{"formula": "cadmium(II) telluride (CdTe)", "sg": "P4₂/mnm, #136", "xc": "PET-OMat-S (machine-learned potential)", "conventional cell volume (Z = 4) [Å³]": 306.6, "volume per atom [Å³]": 38.33}
{"formula": "In₄BPSb₄", "sg": "R3m, #160", "xc": "hybrid DFT (HSE06)", "conventional cell volume (hexagonal axes) [Å³]": 912.8, "number of formula units Z": 3, "volume per atom [Å³]": 30.43}
{"formula": "TeO3", "sg": "R-3c", "xc": "r2SCANh", "unit-cell volume (hexagonal axes) [Å³]": 272.9, "number of formula units Z": 6, "volume per atom [Å³]": 11.37}
{"formula": "FeAu5", "sg": "C2/m", "xc": "DFT (r2SCAN)", "unit cell volume [Å³]": 203.0, "number of formula units Z": 2, "volume per atom [Å³]": 16.92}
{"formula": "ZrAs₂O₅", "sg": "C2/c, #15", "xc": "r2SCAN+rVV10", "volume of the unit cell (32 atoms) [Å³]": 433.9, "volume per atom [Å³]": 13.56}
{"formula": "Y2CO", "sg": "R-3m", "xc": "DFT (r2SCAN)", "cell volume (hexagonal axes, 12 atoms) [Å³]": 184.0}
{"formula": "PtSn2", "sg": "P21/c", "xc": "DFT (r2SCAN)", "cell volume (12 atoms) [Å³]": 278.8}
{"formula": "Li₂NbBiO₆", "sg": "R3, #146", "xc": "DFT (PBE)", "conventional cell volume (hexagonal axes) [Å³]": 369.8, "number of formula units Z": 3}
{"formula": "ordered In₀.₄Ga₀.₄Al₀.₂Sb", "sg": "Imm2, #44", "xc": "DFT (PBEsol)", "conventional cell volume [Å³]": 619.0, "number of atoms in the cell": 20, "volume per atom [Å³]": 30.95}
{"formula": "FeNi₂ZnAl₂", "sg": "Pm, #6", "xc": "DFT (PBE)", "conventional cell volume [Å³]": 144.1, "number of atoms in the cell": 12}
{"formula": "Ga₃As₂Sb", "sg": "P3m1, #156", "xc": "SCAN", "unit cell volume (Z = 1) [Å³]": 148.2, "volume per atom [Å³]": 24.70}
{"formula": "Hf₂Tl₂S", "sg": "P3̄m1, #164", "xc": "DFT (r2SCAN)", "unit cell volume (5 atoms) [Å³]": 108.8}
{"formula": "SnFe₃", "sg": "Pm3̄m, #221", "xc": "DFT (LDA)", "cell volume V (4 atoms) [Å³]": 51.02}
{"formula": "Rb₂AgCuCl₄", "sg": "Fddd, #70", "xc": "r2SCAN+rVV10", "unit cell volume (64 atoms) [Å³]": 1775}
{"formula": "ZrS2", "sg": "I41/amd", "xc": "DFT (LDA)", "unit-cell volume [Å³]": 263.5, "number of formula units Z": 4, "volume per atom [Å³]": 21.96}
{"formula": "Sc₂ZrInO", "sg": "P4/mmm, #123", "xc": "hybrid DFT (HSE06)", "volume of the conventional unit cell (Z = 1) [Å³]": 88.16}
{"formula": "CaAu3BiF2", "sg": "P4mm", "xc": "DFT (r2SCAN)", "unit-cell volume (7 atoms) [Å³]": 145.3}
{"formula": "Mg2Cd4SSe5", "sg": "P1", "xc": "DFT (r2SCAN)", "cell volume V (Z = 1) [Å³]": 328.2}
{"formula": "Zr₄CoNi", "sg": "Cmme, #67", "xc": "EAM (force field)", "cell volume [Å³]": 431.3, "number of formula units Z": 4, "volume per atom [Å³]": 17.97}
{"formula": "TcAlC₂", "sg": "P6₃/mmc, #194", "xc": "DFT (r2SCAN)", "unit cell volume (8 atoms) [Å³]": 74.88, "volume per atom [Å³]": 9.360}
{"formula": "CsCuZn₂Se₃", "sg": "P6₃/mmc, #194", "xc": "hybrid DFT (HSE06)", "conventional cell volume (14 atoms) [Å³]": 356.4}
{"formula": "NiCuAl", "sg": "P3m1, #156", "xc": "DFT (PBE)", "unit cell volume [Å³]": 37.71, "number of formula units Z": 1}
{"formula": "Sc₂Te", "sg": "P4/nmm, #129", "xc": "r2SCAN+rVV10", "volume of the conventional unit cell (6 atoms) [Å³]": 135.5}
{"formula": "CuIr₃", "sg": "Cmmm, #65", "xc": "optB88-vdW", "volume of the conventional unit cell (8 atoms) [Å³]": 113.2, "volume per atom [Å³]": 14.15}
{"formula": "C6Cl6", "sg": "P21/c", "xc": "r2SCAN+D3(BJ)", "cell volume V [Å³]": 446.5, "number of formula units Z": 2}
{"formula": "Sc₂SbS", "sg": "P6̄m2, #187", "xc": "DFT (r2SCAN)", "unit cell volume [Å³]": 87.83, "number of formula units Z": 1, "volume per atom [Å³]": 21.96}
{"formula": "CrTaO4", "sg": "Cmmm", "xc": "PET-OMat-S (machine-learned potential)", "cell volume V (12 atoms) [Å³]": 135.4}
{"formula": "Hg2SeS", "sg": "Cmmm", "xc": "Stillinger-Weber (force field)", "conventional cell volume [Å³]": 458.5, "number of formula units Z": 4}
{"formula": "ordered Mg₀.₂₅Zn₀.₇₅Se₀.₇₅Te₀.₂₅", "sg": "P3m1, #156", "xc": "MACE-MPA-0 (machine-learned potential)", "cell volume V [Å³]": 209.0, "number of atoms in the cell": 8}
{"formula": "zirconium trisulphide (ZrS₃)", "sg": "P2₁/m, #11", "xc": "RPBE", "unit cell volume [Å³]": 209.3, "number of atoms in the cell": 8}
{"formula": "Pa₃Hg", "sg": "P4/mmm, #123", "xc": "DFT (r2SCAN)", "cell volume V [Å³]": 96.88, "number of formula units Z": 1}
{"formula": "ZrNb₃C₄", "sg": "R3̄m, #166", "xc": "DFT (PBE)", "cell volume (hexagonal axes) [Å³]": 279.7, "number of formula units Z": 3}